First-principles data

O24Sc7V9 (space group P1, #1), (010) face, O termination above VO and, on the other side, Sc termination above V2O5 | r²SCAN+U | mean specific surface energy: 1.42 J/m2 | mean tensile surface stress τ (in-plane average): 0.7 N/m
columbite cobalt(II) niobate | r²SCAN+U | bulk modulus: 161 GPa
RbPu2O7 (space group Imma) | r2SCAN | spin contribution to the total magnetic moment with SOC: 2.70 μB per formula unit
Sc2Pd2Sn (space group R-3m) | PBEsol | density of electronic states g(E) within roughly 0.2 eV on either side of the Fermi level: 0.230 states/eV per atom | Hill shear modulus: 39.26 GPa | VRH Young's modulus: 105.5 GPa | elastic constant C11: 194.3 GPa | elastic constant C12: 82.64 GPa | elastic constant C13: 66.31 GPa
InPd3Zr8 (space group P4/mmm, #123) | r2SCAN | stiffness coefficient c11: 187 GPa | stiffness coefficient c12: 80.0 GPa | stiffness coefficient c13: 107 GPa | stiffness coefficient c33: 129 GPa | stiffness coefficient c44: 66.3 GPa | stiffness coefficient c66: 42.0 GPa
IrNi5Zn4 (space group P4/mmm, #123) | r2SCAN | DOS at EF with SOC: 0.59 per eV per atom | cohesive energy per atom with spin-orbit coupling (SOC): 3.70 eV/atom
Al4NiRh3 (space group P4/mmm, #123) | MS2 | formation energy per atom: -1.00 eV/atom
Cl6Li2RbSc (space group R-3, #148) | r²SCAN+rVV10 | Sc–Cl nearest-neighbor distance: 2.49 angstrom | Li–Cl nearest-neighbor distance: 2.51 angstrom | Rb–Cl nearest-neighbor distance: 3.26 angstrom
Ca2RhAl3 (space group R-3m) | r2SCAN | formation energy per atom: -0.55 eV/atom
Ag2MgZn (space group Fm-3m, #225) | r2SCAN | superconducting transition temperature for μ* = 0.10: 0.00 K | superconducting transition temperature for μ* = 0.16: 0.00 K
MnO6Sr2W (space group P21/c, #14), (001) face, O termination above 2 Sr and, on the other side, 2 O termination above MnW | r²SCAN+U | mean specific surface energy: 1.22 J/m2 | energy of occupied surface states above the valence band maximum: 0.45 eV | mean tensile surface stress τ (in-plane average): 1.3 N/m
Li3TcH7 (space group P1) | r2SCAN | splitting between the top valence band and the next same-spin band: 0.12 eV
CoNi4Rh2Ir (space group P2/m) | r2SCAN | partial DOS of Co 3d states at EF per eV and Co atom: 1.03 | partial DOS of Ni 3d states at EF per eV and Ni atom: 0.91 | partial DOS of Rh 4d states at EF per eV and Rh atom: 0.75 | partial DOS of Ir 5d states at EF per eV and Ir atom: 0.90
ScZrNiRu (space group F-43m) | r2SCAN | plasma frequency ωp: 4.11 eV | Fermi-surface rms average of vF: 4.23 ×10⁵ m/s | ρ·λ: 12.9 ×10⁻¹⁶ Ω m²
Ag10Au2In3Sn (space group Pmmm, #47) | MACE-MPA-0 (machine-learned potential) | cell volume per atom: 19.1 Å3/atom
AgAuTeSe3 (space group P21/m) | r²SCAN+rVV10 | average Bader charge of Ag: 0.27 e | average Bader charge of Au: -0.07 e | average Bader charge of Te: 0.13 e | average Bader charge of Se: -0.11 e